First-principles data

Task: estimate the the Bethe-Salpeter equation (on r2SCAN's bands, from G0W0's gap) result for Na2TiO3 (space group P21/c) (gap: G0W0).
Answer: calculated E_opt (lowest bright exciton, QP gap from G0W0) 4.43 eV

Q: What does the Bethe-Salpeter equation (on r2SCAN's bands, from G0W0's gap) give for ZnMoO4 (space group P2/c) (gap: G0W0)?
A: The calculated E_opt (lowest bright exciton, QP gap from G0W0) is 3.22 eV.

Task: estimate the the Bethe-Salpeter equation (on r2SCAN's bands, from G0W0's gap) result for Na2Si2O5 (disodium disilicate) (space group Pbcn).
Answer: calculated E_opt (lowest bright exciton, QP gap from G0W0) 7.20 eV

Task: estimate the the Bethe-Salpeter equation (on r2SCAN's bands, from G0W0's gap) result for P4O7S (space group Cm) (gap: G0W0).
Answer: calculated E_opt (lowest bright exciton, QP gap from G0W0) 5.47 eV